Compound & Space group & Method & Result & measured \\
\hline
In3Zn2Y3 & Cmcm & r2SCAN & convex hull distance ΔE_hull 43 meV atom⁻¹; E_coh 3.37 eV/atom; total DOS at the Fermi energy 0.42 per eV per atom; unenhanced Sommerfeld coefficient γ 8.00 mJ/(mol K²); density 6.45 g/cm³ & - \\
calcium stannate (CaSnO3) & Cmcm & r2SCAN & heat capacity C_v at 50 K 10.5 J/(mol K); heat capacity C_v at 100 K 36.0 J/(mol K); heat capacity C_v at 200 K 77.0 J/(mol K); heat capacity C_v at 298 K 97.5 J/(mol K); heat capacity C_v at 600 K 116.5 J/(mol K); heat capacity C_v at 1000 K 121.5 J/(mol K) & - \\
Zn6Rh & Fm-3m & r2SCAN & convex hull distance ΔE_hull 45 meV atom⁻¹; E_coh 2.25 eV/atom; total DOS at the Fermi energy 0.30 per eV per atom; unenhanced Sommerfeld coefficient γ 4.90 mJ/(mol K²); density 7.90 g/cm³ & - \\
scandium oxysulfide (Sc2O2S) & P-3m1 & PBEsol & S(298.15 K) 91.90 J/(mol K) & Sc2O2S (hexagonal, P63/mmc): standard entropy = 90.8 J/(mol K) (298 K) \\
Fe3Si4 & C2/m & PBEsol+DMFT & Sommerfeld constant 36.855 mJ/(mol K²) & - \\
Nb5Ta7 & Immm & r2SCAN & convex hull distance ΔE_hull 10 meV atom⁻¹; E_coh 7.32 eV/atom; total DOS at the Fermi energy 1.30 per eV per atom; unenhanced Sommerfeld coefficient γ 36.8 mJ/(mol K²); density 13.27 g/cm³; formation enthalpy with spin-orbit coupling -0.002 eV/atom & - \\
IrCo4Fe3 & P4/mmm & r2SCAN & convex hull distance ΔE_hull 26 meV atom⁻¹; E_coh 5.14 eV/atom; total DOS at the Fermi energy 0.66 per eV per atom; unenhanced Sommerfeld coefficient γ 12.48 mJ/(mol K²); density 10.44 g/cm³; formation enthalpy with spin-orbit coupling -0.143 eV/atom & - \\
MgZn4O5 & P3m1 & r2SCAN & vibrational contribution to the entropy at 50 K 14 J/(mol K); vibrational contribution to the entropy at 100 K 54 J/(mol K); vibrational contribution to the entropy at 200 K 135 J/(mol K); vibrational contribution to the entropy at 298 K 206 J/(mol K); vibrational contribution to the entropy at 600 K 358 J/(mol K); vibrational contribution to the entropy at 1000 K 480 J/(mol K) & - \\